Simulation summary

Sn₃Te (P4/mmm, No. 123) / rMS-RPBEl / volume 29.9 Å³ per atom
ordered SrMg₀.₂₅Zn₀.₇₅ (I4₁/amd, No. 141) / PBEsol / volume 29.5 Å³ per atom
Pt₇Ni₂ (P-31m, No. 162), ferromagnetic / PBEsol / volume 14.2 Å³ per atom
Au₃Sb (Pm-3m, No. 221) / PET-OMat-S (machine-learned potential) / volume 20.0 Å³ per atom